Q: What does DFT-r2SCAN give for tetragonal FePt₃Mg₂ intermetallic (P4/mmm, No. 123) (remark: another spin order may be lower)?
A: The total magnetic moment is 3.90 μB/formula unit.

Task: estimate the DFT-PBEsol result for NaCl-type erbium phosphide (remark: not the ground state).
Answer: total magnetic moment 2.80 μB/formula unit

Task: estimate the DFT-r2SCAN result for Fe3Al2Ge (P63/mmc).
Answer: total magnetic moment 0.00 μB/formula unit

Q: What does DFT (LDA) give for tetragonal Mn₂STe (I4̄2d, No. 122) (remark: not the ground state)?
A: The total magnetic moment is 9.59 μB/formula unit.

Task: estimate the r2SCAN+rVV10 result for LuNiGa2S5 (Pc).
Answer: total magnetic moment 0.00 μB/formula unit

Q: What does DFT-r2SCAN give for cubic BaSrYSbO₆ (F4̄3m, No. 216)?
A: The total magnetic moment is 0.00 μB/formula unit.

Task: estimate the DFT-r2SCAN result for orthorhombic Ca₂FeB₁₀ (calcium iron boride) (Pbam, No. 55).
Answer: total magnetic moment 0.00 μB/formula unit

Q: What does DFT-PBEsol give for orthorhombic Li₅Co₂S₄Br (Imm2, No. 44)?
A: The total magnetic moment is 0.00 μB/formula unit.

Q: What does DFT-r2SCAN give for cubic LiSr₂IO₆ (Fm3̄m, No. 225)?
A: The total magnetic moment is 0.00 μB/formula unit.

Q: What does DFT-r2SCAN give for MoCuGe24Si32P6 (P1)?
A: The total magnetic moment is 0.00 μB/formula unit.

Q: What does DFT-r2SCAN give for cubic LaNi₃Tc₄O₁₂ (lanthanum nickel technetium oxide) (Im3̄, No. 204)?
A: The total magnetic moment is 0.00 μB/formula unit.

Q: What does DFT-r2SCAN give for orthorhombic GdSn₂₂SbO₄₈ (Cmm2, No. 35) (remark: the magnetic order is undecided)?
A: The total magnetic moment is 7.00 μB/formula unit.

Task: estimate the DFT-r2SCAN result for cubic YHf₃O (yttrium hafnium oxide) (Pm3̄m, No. 221).
Answer: total magnetic moment 0.00 μB/formula unit

Q: What does DFT-PBEsol give for tetragonal Sr₂RuNbO₆ (strontium ruthenium niobium oxide) (I4/m, No. 87)?
A: The total magnetic moment is 0.99 μB/formula unit.

Task: estimate the PBE+U result for trigonal NaCdFeF₆ (sodium cadmium iron fluoride) (P321, No. 150) (remark: another spin order may be lower).
Answer: total magnetic moment 5.00 μB/formula unit

Q: What does r2SCAN+rVV10 give for triclinic GeSbBr₈ (P1̄, No. 2)?
A: The total magnetic moment is 0.00 μB/formula unit.

Task: estimate the r2SCAN+U result for VO(PO4) (P4/n).
Answer: total magnetic moment 0.00 μB/formula unit

Task: estimate the DFT-r2SCAN result for orthorhombic Pr₂ZnO₄ (praseodymium zinc oxide) (Cmce, No. 64) (remark: 4f moments left out).
Answer: total magnetic moment 0.00 μB/formula unit

Task: estimate the r2SCAN+U result for Mg5CoFe12O24 (Imm2).
Answer: total magnetic moment 0.00 μB/formula unit

Task: estimate the r2SCAN+rVV10 result for triclinic NiS₄ (nickel sulfide) (P1̄, No. 2).
Answer: total magnetic moment 0.00 μB/formula unit

Q: What does DFT-r2SCAN give for Zr2NTe (P63/mmc)?
A: The total magnetic moment is 0.00 μB/formula unit.

Task: estimate the DFT-r2SCAN result for cubic Ti₂CoNi intermetallic (Fm3̄m, No. 225).
Answer: total magnetic moment 0.22 μB/formula unit

Q: What does r2SCAN+rVV10 give for tetragonal KAu₂Sb (potassium gold antimonide) (P4/nmm, No. 129)?
A: The total magnetic moment is 0.00 μB/formula unit.

Task: estimate the DFT-HSE06 result for cubic TbPtAs (terbium platinum arsenide) (F4̄3m, No. 216) (remark: another spin order may be lower).
Answer: total magnetic moment 6.00 μB/formula unit

Q: What does HISS give for monoclinic Mn₂Co₈Al₃In₃ intermetallic (Pm, No. 6) (remark: another spin order may be lower)?
A: The total magnetic moment is 19.65 μB/formula unit.

Task: estimate the DFT-r2SCAN result for cubic RbTl₃Br₃Cl (Pm3̄m, No. 221).
Answer: total magnetic moment 0.00 μB/formula unit

Q: What does PW91 give for CaMn3V4O12 (Im-3)?
A: The total magnetic moment is 18.97 μB/formula unit.

Task: estimate the DFT-r2SCAN result for HfZr3N4 (Pm-3m).
Answer: total magnetic moment 0.00 μB/formula unit

Task: estimate the r2SCAN+rVV10 result for rhombohedral Mg₃PbSe (magnesium lead selenide) (R3̄m, No. 166).
Answer: total magnetic moment 0.00 μB/formula unit

Q: What does r2SCAN+rVV10 give for triclinic LiMgMnIn₁₃GaAs₁₆ (P1, No. 1) (remark: the magnetic order is undecided)?
A: The total magnetic moment is 4.02 μB/formula unit.

Q: What does r2SCAN+rVV10 give for trigonal LiTi₃O₆ (lithium titanium oxide) (P3̄m1, No. 164) (remark: another spin order may be lower)?
A: The total magnetic moment is 0.99 μB/formula unit.

Q: What does DFT-r2SCAN give for tetragonal Fe₅Si₃ (iron silicide) (I4₁/amd, No. 141)?
A: The total magnetic moment is 4.14 μB/formula unit.